{"formula": "Ta2TiWCo8", "sg": "P-4m2", "case": "at 4 GPa", "xc": "PBEsol+DMFT", "electronic heat capacity coefficient γ [mJ/(mol K²)]": 76.87}